Simulation summary

Crystal  Symmetry  Method  Result
La6S3Sb2Te  C2/m  r2SCAN+rVV10  imaginary part of the interband dielectric function at 3 eV 6.6; imaginary part of the interband dielectric function at 5 eV 7.0
ScTaGa  P4/nmm  r2SCAN  imaginary part of the interband dielectric function at 0.5 eV 28; imaginary part of the interband dielectric function at 0.75 eV 30; imaginary part of the interband dielectric function at 1 eV 26; imaginary part of the interband dielectric function at 1.25 eV 31; imaginary part of the interband dielectric function at 1.5 eV 29; imaginary part of the interband dielectric function at 2 eV 22